Simulation summary

With a test of r2SCAN+U's magnetic order (no splitting calculated), we obtain for CuSO₄ (C2/c) (remark: not an altermagnet) an average altermagnetic spin splitting (HSE06) of 0.000 eV.